DFT results

[r2SCAN] Sc4SiTe (space group C2/c): partial DOS of Sc 3d states at E_F per eV and Sc atom = 0.66, partial DOS of Si 3p states at E_F per eV and Si atom = 0.11, partial DOS of Te 5s states at E_F per eV and Te atom = 0.010, partial DOS of Te 5p states at E_F per eV and Te atom = 0.056
[r2SCAN] Pd6CuAl5 (space group Immm): partial DOS of Pd 4d states at E_F per eV and Pd atom = 0.23, partial DOS of Cu 3d states at E_F per eV and Cu atom = 0.12, partial DOS of Al 3p states at E_F per eV and Al atom = 0.35
[r2SCAN] Ca8Pt2Sb (space group C2/m): partial DOS of Ca 3d states at E_F per eV and Ca atom = 0.42, partial DOS of Pt 5d states at E_F per eV and Pt atom = 0.083, partial DOS of Sb 5s states at E_F per eV and Sb atom = 0.018, partial DOS of Sb 5p states at E_F per eV and Sb atom = 0.16
[r2SCAN] AgCu2O2(SO4)2 (space group C2/m): partial DOS of Ag 4d states at E_F per eV and Ag atom = 0.021, partial DOS of Cu 3d states at E_F per eV and Cu atom = 0.058, partial DOS of S 3p states at E_F per eV and S atom = 0.00, partial DOS of O 2p states at E_F per eV and O atom = 0.080
[r2SCAN+rVV10] La3BiN (space group P63/mmc): partial DOS of La 5d states at E_F per eV and La atom = 0.84, partial DOS of La 4f states at E_F per eV and La atom = 0.097, partial DOS of Bi 6s states at E_F per eV and Bi atom = 0.010, partial DOS of Bi 6p states at E_F per eV and Bi atom = 0.11, partial DOS of N 2p states at E_F per eV and N atom = 0.081
[r2SCAN] CaMgAuGa (space group Cmc21): partial DOS of Ca 3d states at E_F per eV and Ca atom = 0.39, partial DOS of Au 5d states at E_F per eV and Au atom = 0.063, partial DOS of Ga 4s states at E_F per eV and Ga atom = 0.029, partial DOS of Ga 4p states at E_F per eV and Ga atom = 0.58
[r2SCAN] Y2Mn4Al3C3 (space group C2/c): partial DOS of Y 4d states at E_F per eV and Y atom = 0.46, partial DOS of Mn 3d states at E_F per eV and Mn atom = 0.76, partial DOS of Al 3p states at E_F per eV and Al atom = 0.23, partial DOS of C 2p states at E_F per eV and C atom = 0.24
[r2SCAN] Hf3Ni3PdAs4 (space group Pm): partial DOS of Hf 5d states at E_F per eV and Hf atom = 0.13, partial DOS of Ni 3d states at E_F per eV and Ni atom = 0.11, partial DOS of Pd 4d states at E_F per eV and Pd atom = 0.055, partial DOS of As 4s states at E_F per eV and As atom = 0.004, partial DOS of As 4p states at E_F per eV and As atom = 0.050
[r2SCAN] Y5Ni2Sb (space group I4/mcm): partial DOS of Y 4d states at E_F per eV and Y atom = 0.91, partial DOS of Ni 3d states at E_F per eV and Ni atom = 0.34, partial DOS of Sb 5s states at E_F per eV and Sb atom = 0.023, partial DOS of Sb 5p states at E_F per eV and Sb atom = 0.13
[r2SCAN] TiRuAs (space group Pnma): partial DOS of Ti 3d states at E_F per eV and Ti atom = 1.15, partial DOS of Ru 4d states at E_F per eV and Ru atom = 0.84, partial DOS of As 4s states at E_F per eV and As atom = 0.012, partial DOS of As 4p states at E_F per eV and As atom = 0.14
[r2SCAN] MnFe2Co (space group I4/mmm): partial DOS of Mn 3d states at E_F per eV and Mn atom = 0.35, partial DOS of Fe 3d states at E_F per eV and Fe atom = 0.48, partial DOS of Co 3d states at E_F per eV and Co atom = 0.44
[r2SCAN] Zr3Mn2Ni (space group P4/mmm): partial DOS of Zr 4d states at E_F per eV and Zr atom = 0.63, partial DOS of Mn 3d states at E_F per eV and Mn atom = 0.27, partial DOS of Ni 3d states at E_F per eV and Ni atom = 0.50
[r2SCAN] WRh2Pd (space group Pmmn): partial DOS of W 5d states at E_F per eV and W atom = 0.63, partial DOS of Rh 4d states at E_F per eV and Rh atom = 0.64, partial DOS of Pd 4d states at E_F per eV and Pd atom = 0.43
[r2SCAN] HfZrMoZn (space group P4mm): partial DOS of Hf 5d states at E_F per eV and Hf atom = 0.83, partial DOS of Zr 4d states at E_F per eV and Zr atom = 0.87, partial DOS of Mo 4d states at E_F per eV and Mo atom = 0.95, partial DOS of Zn 3d states at E_F per eV and Zn atom = 0.020
[r2SCAN] NiPd3Zn4 (space group I4/mmm): partial DOS of Ni 3d states at E_F per eV and Ni atom = 0.55, partial DOS of Pd 4d states at E_F per eV and Pd atom = 0.18, partial DOS of Zn 3d states at E_F per eV and Zn atom = 0.007
[r2SCAN] LaCuSi3 (space group I4mm): partial DOS of La 5d states at E_F per eV and La atom = 0.44, partial DOS of La 4f states at E_F per eV and La atom = 0.15, partial DOS of Cu 3d states at E_F per eV and Cu atom = 0.13, partial DOS of Si 3p states at E_F per eV and Si atom = 0.28
[r2SCAN] delta-tungsten mononitride: partial DOS of W 5d states at E_F per eV and W atom = 0.77, partial DOS of N 2p states at E_F per eV and N atom = 0.16
[r2SCAN] Ca4AuSn3 (space group Pmm2): partial DOS of Ca 3d states at E_F per eV and Ca atom = 0.46, partial DOS of Au 5d states at E_F per eV and Au atom = 0.098, partial DOS of Sn 5s states at E_F per eV and Sn atom = 0.032, partial DOS of Sn 5p states at E_F per eV and Sn atom = 0.54
[r2SCAN] Ti2CuAu2 (space group C2/m): partial DOS of Ti 3d states at E_F per eV and Ti atom = 0.96, partial DOS of Cu 3d states at E_F per eV and Cu atom = 0.060, partial DOS of Au 5d states at E_F per eV and Au atom = 0.070
[r2SCAN] Mg2RuSi (space group P63/mmc): partial DOS of Ru 4d states at E_F per eV and Ru atom = 0.94, partial DOS of Si 3p states at E_F per eV and Si atom = 0.69
[r2SCAN] Pr3Ni (space group Pnma): partial DOS of Pr 5d states at E_F per eV and Pr atom = 0.98, partial DOS of Ni 3d states at E_F per eV and Ni atom = 0.29
[r2SCAN] Y2Fe2B2C (space group C2/m): partial DOS of Y 4d states at E_F per eV and Y atom = 0.33, partial DOS of Fe 3d states at E_F per eV and Fe atom = 0.54, partial DOS of B 2p states at E_F per eV and B atom = 0.12, partial DOS of C 2p states at E_F per eV and C atom = 0.12
[r2SCAN] Sr4Cu3Ga (space group Pmm2): partial DOS of Sr 4d states at E_F per eV and Sr atom = 0.72, partial DOS of Cu 3d states at E_F per eV and Cu atom = 0.075, partial DOS of Ga 4s states at E_F per eV and Ga atom = 0.023, partial DOS of Ga 4p states at E_F per eV and Ga atom = 1.12
[r2SCAN] Co3SnTe5 (space group P2/m): partial DOS of Co 3d states at E_F per eV and Co atom = 0.46, partial DOS of Sn 5s states at E_F per eV and Sn atom = 0.044, partial DOS of Sn 5p states at E_F per eV and Sn atom = 0.19, partial DOS of Te 5s states at E_F per eV and Te atom = 0.028, partial DOS of Te 5p states at E_F per eV and Te atom = 0.23
[r2SCAN] Ni2Rh6Pt (space group C2/m): partial DOS of Ni 3d states at E_F per eV and Ni atom = 1.20, partial DOS of Rh 4d states at E_F per eV and Rh atom = 1.29, partial DOS of Pt 5d states at E_F per eV and Pt atom = 0.84
[r2SCAN] EuYRh2B2N2 (space group P4mm): partial DOS of Eu 5d states at E_F per eV and Eu atom = 0.13, partial DOS of Eu 4f states at E_F per eV and Eu atom = 2.75, partial DOS of Y 4d states at E_F per eV and Y atom = 0.16, partial DOS of Rh 4d states at E_F per eV and Rh atom = 0.35, partial DOS of B 2p states at E_F per eV and B atom = 0.15, partial DOS of N 2p states at E_F per eV and N atom = 0.11
[r2SCAN] MgCuGa2 (space group Cmcm): partial DOS of Cu 3d states at E_F per eV and Cu atom = 0.049, partial DOS of Ga 4s states at E_F per eV and Ga atom = 0.055, partial DOS of Ga 4p states at E_F per eV and Ga atom = 0.22
[r2SCAN] Co2Rh (space group C2/m): partial DOS of Co 3d states at E_F per eV and Co atom = 0.73, partial DOS of Rh 4d states at E_F per eV and Rh atom = 0.65
[r2SCAN] NbMo (space group Imma): partial DOS of Nb 4d states at E_F per eV and Nb atom = 0.50, partial DOS of Mo 4d states at E_F per eV and Mo atom = 0.38
[r2SCAN] LiN (space group Immm): partial DOS of N 2p states at E_F per eV and N atom = 0.32
[r2SCAN] Sr3Ni4P4 (space group Immm): partial DOS of Sr 4d states at E_F per eV and Sr atom = 0.29, partial DOS of Ni 3d states at E_F per eV and Ni atom = 0.82, partial DOS of P 3p states at E_F per eV and P atom = 0.41
[r2SCAN] Co2Pd9Pt (space group P4/mmm): partial DOS of Co 3d states at E_F per eV and Co atom = 0.75, partial DOS of Pd 4d states at E_F per eV and Pd atom = 0.89, partial DOS of Pt 5d states at E_F per eV and Pt atom = 1.18